At the r2SCAN-L level, YCoIrGe2 [I-4m2] shows a near-Fermi-level density of states (DOS, window half-width ≈ 0.2 eV) of 0.446 states/eV per atom.

At the r2SCAN+U shifted to the HSE06 gap level, manganic fluoride [P4<sub>2</sub>/mnm, no. 136] shows an ordinary-ray index of refraction at a wavelength of 589 nm of 1.78 and a c-axis refractive index at 589 nm of 1.72.

According to r2SCAN, Mg<sub>3</sub>ZrZn<sub>4</sub> [P4/mmm, no. 123] has a σ<sub>abs</sub>/V for a small spherical nanoparticle in water at λ = 400–700 nm of 13 μm²/μm³ and a σ<sub>abs</sub>/V for a small spherical nanoparticle in water at λ = 700–1350 nm of 4.5 μm²/μm³.

According to r2SCAN+rVV10, Cs<sub>2</sub>KSn<sub>2</sub>Cl<sub>7</sub> [I4/mmm, no. 139] has a hull distance of 73 meV/atom, an atomisation energy per atom of 3.29 eV atom⁻¹, a volumetric mass density of 3.14 g/cc and a formation enthalpy with spin-orbit coupling of -1.740 eV atom⁻¹.

According to r2SCAN, a (110)-oriented surface of AuCu3-type YbSn<sub>3</sub> (terminated by a half layer of YbSn over 2 Sn) has a direction-averaged surface stress (tensile positive) of 0.8 N/m.

At the r2SCAN level, Ni2AgZn9 [P4/mmm] shows a wavelength at the reflectance minimum of 550 nm and a reflectivity at the dip wavelength of 58 %.

According to HSE06, C<sub>8</sub>H<sub>12</sub>FeK<sub>2</sub>N<sub>12</sub> [R-3, no. 148] has a theoretical band-gap energy of 5.7 eV.

According to LDA, RhPdIn<sub>2</sub> [P4/mmm, no. 123] (starting from P4/mmm structure 1) has a cell volume per atom of 16 Å^3/atom.

At the r2SCAN+rVV10 with HSE06 band edges level, the cubic ZnS(110)/HfSe<sub>3</sub>(001) interface shows a barrier height for holes going from ZnS to HfSe<sub>3</sub> of -0.41 eV and a barrier height for electrons going from HfSe<sub>3</sub> to ZnS of 2.17 eV.

At the r2SCAN level, Ca<sub>6</sub>CuIn<sub>5</sub> [Cmmm, no. 65] shows a free-carrier plasma energy without interband screening of 5.13 eV, a smallest principal Drude plasma energy ħω_p of 4.73 eV, a lowest plasmon energy of 10.72 eV, a plasmonic FOM (−Re ε/Im ε) at 633 nm of 0.58, a fraction of incident sunlight absorbed by an opaque specimen of 33 % and a luminous transmittance of a 10 nm thick film of 36 %.

According to BEEF-vdW, Ta<sub>2</sub>MnFe [P4/mmm, no. 123] has a near-Fermi-level density of states (DOS, window half-width ≈ 0.4 eV) of 0.661 states/eV per atom, a spin polarization near the Fermi level of 44.68 % and a highest spin moment of any atom of 1.079 Bohr magnetons.

At the r2SCAN+rVV10 level, C<sub>11</sub>H<sub>11</sub>N<sub>3</sub>O<sub>2</sub> [Cc, no. 9] shows an effective mass of electrons of 6.70 m_0.